Simulation summary

At the r²SCAN level, Bi2MgLa (I4/mmm) shows a unit cell volume of 487.3 Å³, a number of atoms in the cell of 16 and a volume per atom of 30.46 Å³. At the OFR2 level, Zn2Ag2MgSr (P-3m1) shows a unit cell volume of 126.1 Å³, a number of atoms in the cell of 6 and a volume per atom of 21.01 Å³. At the optPBE-vdW level, H2AsPZrO6 (P3) shows a unit cell volume (11 atoms) of 146.6 Å³. At the r²SCAN level, Co10FeMn3 (Pm) (remark: doubtful) shows a unit cell volume of 160.7 Å³ and a number of atoms in the cell of 14. At the r²SCAN level, Ag2PtLi2 (R-3m) shows a conventional cell volume (hexagonal axes) of 229.5 Å³, a number of formula units Z of 3 and a volume per atom of 15.30 Å³. According to PET-OMat-S (machine-learned potential), ordered In0.4Al0.6As0.4Sb0.6 (R3m) has a unit cell volume (hexagonal axes, 30 atoms) of 897.3 Å³ and a volume per atom of 29.91 Å³. According to r²SCAN, ZrTi2N4 (Cmcm) has a volume of the conventional unit cell (28 atoms) of 290.4 Å³. According to GGA-PBEsol, GaVO4 (F-43m) has a volume of the conventional unit cell of 534.4 Å³, a number of formula units Z of 4 and a volume per atom of 22.27 Å³. According to r²SCAN+rVV10, Co2BiSbS2 (P21) has a volume of the conventional unit cell of 202.9 Å³ and a number of atoms in the cell of 12. At the GFN1-xTB (tight binding) level, TiSi4C5 (R3m) shows a unit cell volume (hexagonal axes) of 338.2 Å³ and a number of atoms in the cell of 30. According to OFR2, InCuFeTi (F-43m) (remark: not the ground state) has a unit-cell volume (Z = 4) of 232.8 Å³. At the PET-OMAD-S (machine-learned potential) level, InWTiC (P-6m2) shows a cell volume V of 114.7 Å³ and a number of formula units Z of 2. According to r²SCAN, ZnNi2Mn (Fm-3m) has a cell volume V (16 atoms) of 190.2 Å³. At the PBE+U level, Co17Gd2Ca3Ge8 (Amm2) shows a unit cell volume (60 atoms) of 912.6 Å³. According to r²SCAN+rVV10, VIr2O7 (P21/c) has a unit cell volume (40 atoms) of 415.2 Å³. At the GGA-PBEsol level, AlCuMg (Imma) shows a unit cell volume (Z = 4) of 186.0 Å³. According to MACE-MPA-0 (machine-learned potential), CdCu2GeSeTe3 (Cm) has a conventional cell volume of 453.1 Å³, a number of formula units Z of 2 and a volume per atom of 28.32 Å³. According to rev-vdW-DF2, VPtSe3Te (Cm) has a volume of the conventional unit cell of 263.0 Å³ and a number of formula units Z of 2. At the r²SCAN level, Al20W2Th (Fd-3m) shows a volume of the unit cell (Z = 8) of 3084 Å³. At the PET-MAD-S 1.6 (machine-learned potential) level, BiLiSe2 (P4mm) shows a cell volume (4 atoms) of 101.7 Å³. According to optB86b-vdW, Tm2CdS4 (Fd-3m) has a volume of the conventional unit cell of 1365 Å³ and a number of formula units Z of 8. According to r²SCAN, Tl4Sc5 (P63/mcm) has a unit-cell volume of 420.1 Å³ and a number of atoms in the cell of 18. At the r²SCAN level, PdCu5Au2 (I4/mmm) shows a unit cell volume (Z = 2) of 215.4 Å³ and a volume per atom of 13.46 Å³. At the r²SCAN level, zinc-blende GaSb (F-43m) shows a volume of the unit cell of 230.7 Å³ and a number of atoms in the cell of 8. At the GGA-PBEsol level, ordered PbCd0.5Hg0.5Sn2Se4 (P2/m) shows a unit cell volume (16 atoms) of 414.8 Å³. According to LDA, RhPCl2 (P3m1) has a unit cell volume of 75.25 Å³, a number of atoms in the cell of 4 and a volume per atom of 18.81 Å³. According to PBE+U, CrBa3F10 (Cmcm) has a unit cell volume of 883.1 Å³ and a number of atoms in the cell of 56. According to r²SCAN+rVV10, α-MoSi2 (I4/mmm) has a conventional cell volume (6 atoms) of 79.80 Å³ and a volume per atom of 13.30 Å³. At the r²SCAN level, Sn2Pd5 (Ibam) shows a unit cell volume (28 atoms) of 469.6 Å³. At the CHGNet 0.3.0 (machine-learned potential) level, TiSnPb2O6 (P4/mmm) shows a volume of the unit cell of 133.2 Å³ and a number of formula units Z of 1. According to LDA, Hg2SSe (I-42d) has a unit-cell volume of 424.3 Å³ and a number of formula units Z of 4. At the r²SCAN+U level, WTi3O9 (C2) shows a cell volume (52 atoms) of 563.2 Å³.